trigonal YNp2O6 in P-3m1, no. 164 / r2SCAN / E_above_hull: 24 meV per atom / E_coh: 6.95 eV/atom / D(E_F): 0.61 per eV per atom / γ_band: 12.87 mJ/(mol K²) / mass per unit volume: 9.43 g/cc / ΔH_f (incl. SOC): -3.648 eV/atom
orthorhombic Ca3Ni3Cu in Cmcm, no. 63 / r2SCAN / E_above_hull: 25 meV per atom / E_coh: 3.53 eV/atom / D(E_F): 0.64 per eV per atom / γ_band: 10.50 mJ/(mol K²) / mass per unit volume: 4.46 g/cc
monoclinic In2SnSbTe4 in P2/m, no. 10 / r²SCAN+rVV10 / E_above_hull: 69 meV per atom / E_coh: 2.96 eV/atom / D(E_F): 0.37 per eV per atom / γ_band: 6.88 mJ/(mol K²) / mass per unit volume: 6.61 g/cc / ΔH_f (incl. SOC): -0.256 eV/atom
ZrPdAl in Pnma / r2SCAN / E_above_hull: 58 meV per atom / E_coh: 5.20 eV/atom / D(E_F): 0.65 per eV per atom / γ_band: 4.59 mJ/(mol K²) / mass per unit volume: 7.07 g/cc
monoclinic Ba2LaYS4 in P2/m, no. 10 / r²SCAN+rVV10 / E_above_hull: 29 meV per atom / E_coh: 5.56 eV/atom / D(E_F): 0.37 per eV per atom / γ_band: 7.04 mJ/(mol K²) / mass per unit volume: 4.85 g/cc
hexagonal Zr5Co19P12 in P-62m, no. 189 / r2SCAN / E_above_hull: 0.0 meV per atom / E_coh: 5.26 eV/atom / D(E_F): 0.42 per eV per atom / γ_band: 35.3 mJ/(mol K²) / mass per unit volume: 7.55 g/cc
Cu3AgAl2 in C2/c / r2SCAN / E_above_hull: 90 meV per atom / E_coh: 3.73 eV/atom / D(E_F): 0.21 per eV per atom / γ_band: 2.94 mJ/(mol K²) / mass per unit volume: 7.28 g/cc
monoclinic KIrV2O8 in C2/m, no. 12 / r2SCAN / E_above_hull: 47 meV per atom / E_coh: 5.33 eV/atom / D(E_F): 0.15 per eV per atom / γ_band: 4.3 mJ/(mol K²) / mass per unit volume: 4.08 g/cc / ΔH_f (incl. SOC): -2.000 eV/atom
TiVMoAl in F-43m / r2SCAN / E_above_hull: 28 meV per atom / E_coh: 4.94 eV/atom / D(E_F): 0.37 per eV per atom / γ_band: 3.52 mJ/(mol K²) / mass per unit volume: 6.09 g/cc
BaCo4Sb12 in Im-3 / r2SCAN / E_above_hull: 39 meV per atom / E_coh: 3.26 eV/atom / D(E_F): 0.32 per eV per atom / γ_band: 12.9 mJ/(mol K²) / mass per unit volume: 7.80 g/cc / ΔH_f (incl. SOC): -0.229 eV/atom
fcc K / r2SCAN / E_above_hull: 0.0 meV per atom / E_coh: 0.85 eV/atom / D(E_F): 0.73 per eV per atom / γ_band: 1.71 mJ/(mol K²) / mass per unit volume: 0.85 g/cc; vs experimental value: K (Im-3m): cohesive energy 90 kJ/mol (0 K); K (bcc, Im-3m): Sommerfeld coefficient 2.08 mJ/(mol K²) (low-temperature heat capacity), density 0.86 g/cm³
orthorhombic Ba7Ag2Au2 in Imm2, no. 44 / r2SCAN / E_above_hull: 42 meV per atom / E_coh: 2.81 eV/atom / D(E_F): 0.80 per eV per atom / γ_band: 20.8 mJ/(mol K²) / mass per unit volume: 5.62 g/cc / ΔH_f (incl. SOC): -0.366 eV/atom
orthorhombic V12InAl3 in Pmmm, no. 47 / r2SCAN / E_above_hull: 92 meV per atom / E_coh: 4.45 eV/atom / D(E_F): 0.86 per eV per atom / γ_band: 32.3 mJ/(mol K²) / mass per unit volume: 5.72 g/cc
tetragonal Fe2NiAu in P4mm, no. 99 / r2SCAN / E_above_hull: 77 meV per atom / E_coh: 4.33 eV/atom / D(E_F): 0.62 per eV per atom / γ_band: 5.88 mJ/(mol K²) / mass per unit volume: 11.66 g/cc / ΔH_f (incl. SOC): 0.007 eV/atom
tetragonal HfNi6Sn in P4/mmm, no. 123 / r2SCAN / E_above_hull: 8 meV per atom / E_coh: 5.00 eV/atom / D(E_F): 0.24 per eV per atom / γ_band: 4.48 mJ/(mol K²) / mass per unit volume: 10.73 g/cc / ΔH_f (incl. SOC): -0.312 eV/atom
orthorhombic AgAl3 in Pmmn, no. 59 / r2SCAN / E_above_hull: 6 meV per atom / E_coh: 3.43 eV/atom / D(E_F): 0.28 per eV per atom / γ_band: 2.60 mJ/(mol K²) / mass per unit volume: 4.85 g/cc